Task: estimate the PBEsol+DMFT result for intermetallic TaMnIrNi in Pmmm, no. 47.
Answer: electronic heat capacity coefficient γ 35.296 mJ/(mol K²)

Task: estimate the r²SCAN, harmonic result for rhodium boride (Rh3B2) in R-3c, no. 167.
Answer: ratio of the lowest phonon gap's upper edge to its lower (1 if there is no gap) by r2SCAN 1.94, zero-point energy by r2SCAN 56.6 meV per atom and vibrational entropy at 298 K by r2SCAN 121.5 J/(mol K)

Q: What does PBEsol+DMFT give for zirconium chromium nitride (ZrCrN) in P4/nmm, no. 129?
A: The electronic heat capacity coefficient γ is 5.964 mJ/(mol K²).

Task: estimate the r2SCAN meta-GGA result for scandium magnesium boride (ScMgB) in P-3m1, no. 164.
Answer: energy above hull 21 meV/atom, cohesive energy 4.42 eV/atom, states at Fermi level 0.66 per eV per atom, unenhanced Sommerfeld coefficient 4.65 mJ/(mol K²) and density 2.66 g/cm³

Task: estimate the PBEsol+DMFT result for intermetallic HfTi2Au in P4/mmm, no. 123.
Answer: electronic heat capacity coefficient γ 11.600 mJ/(mol K²)

Task: estimate the r2SCAN meta-GGA result for Zr8C4O in P-4m2.
Answer: volume at 300 K 15.97 Å³/atom, density at 300 K 6.35 g/cm³, static bulk modulus 165 GPa, bulk modulus at 0 K 162 GPa, bulk modulus at 300 K 161 GPa and heat capacity at constant pressure at 300 K 274 J/(mol K)

Q: What does r2SCAN meta-GGA give for intermetallic LiWPt6 in P4/mmm, no. 123?
A: The energy above hull is 0.0 meV/atom, the cohesive energy is 5.85 eV/atom, the states at Fermi level is 0.52 per eV per atom, the unenhanced Sommerfeld coefficient is 9.84 mJ/(mol K²), the density is 19.12 g/cm³ and the formation energy with spin-orbit coupling is -0.372 eV/atom.

Task: estimate the DFT (PBEsol) result for hcp ruthenium metal (Ru) in P6_3/mmc, no. 194.
Answer: entropy at 298.15 K 27.45 J/(mol K)
In experiments on Ru (P63/mmc), the standard entropy is 28.9 J/(mol K) (hcp, 298 K).

Q: What does r2SCAN meta-GGA give for yttrium palladium silicide (YPdSi2) in Pnma, no. 62?
A: The energy above hull is 0.0 meV/atom, the cohesive energy is 5.28 eV/atom, the states at Fermi level is 0.30 per eV per atom, the unenhanced Sommerfeld coefficient is 2.84 mJ/(mol K²) and the density is 5.91 g/cm³.

Task: estimate the PBEsol+DMFT result for VSSe in P3m1, no. 156.
Answer: electronic heat capacity coefficient γ 13.872 mJ/(mol K²)

Task: estimate the PBEsol+DMFT result for intermetallic TiCo2Pt in Cmmm, no. 65.
Answer: electronic heat capacity coefficient γ 15.528 mJ/(mol K²)

Q: What does r²SCAN+rVV10 give for Pt2Te3 in R-3m?
A: The isochoric heat capacity (50 K) is 50.5 J/(mol K), the isochoric heat capacity (100 K) is 94.5 J/(mol K), the isochoric heat capacity (200 K) is 116.0 J/(mol K), the isochoric heat capacity (298 K) is 120.5 J/(mol K), the isochoric heat capacity (600 K) is 123.5 J/(mol K) and the isochoric heat capacity (1000 K) is 124.5 J/(mol K).

Q: What does r2SCAN meta-GGA give for intermetallic La2Pd7Al12 in P-6, no. 174?
A: The energy above hull is 14 meV/atom, the cohesive energy is 4.60 eV/atom, the states at Fermi level is 0.25 per eV per atom, the unenhanced Sommerfeld coefficient is 12.6 mJ/(mol K²) and the density is 6.19 g/cm³.

Q: What does r2SCAN meta-GGA give for gold selenide (AuSe2) in Pma2, no. 28?
A: The energy above hull is 34 meV/atom, the cohesive energy is 2.88 eV/atom, the states at Fermi level is 0.04 per eV per atom, the unenhanced Sommerfeld coefficient is 0.30 mJ/(mol K²), the density is 8.27 g/cm³ and the formation energy with spin-orbit coupling is -0.052 eV/atom.

Task: estimate the a learned potential, harmonic, at constant volume, without any electrons' part, on a structure that the potential relaxed and DFT didn't result for RuB26N27 in Cm, no. 8.
Answer: harmonic heat capacity at 298 K by a learned potential 540 J/(mol K)

Task: estimate the r²SCAN+rVV10 result for sodium lithium protactinium telluride (Na4LiPa3Te8) in R-3m, no. 166.
Answer: energy above hull 24 meV/atom, cohesive energy 4.04 eV/atom, states at Fermi level 0.46 per eV per atom, unenhanced Sommerfeld coefficient 17.4 mJ/(mol K²), density 6.01 g/cm³ and formation energy with spin-orbit coupling -1.108 eV/atom